Simulation summary

When the (100) surface of Fr2PtH2 [I4/mmm] (4.4 Å film) is calculated with HISS, the calculated minimum direct energy gap is 2.453 eV.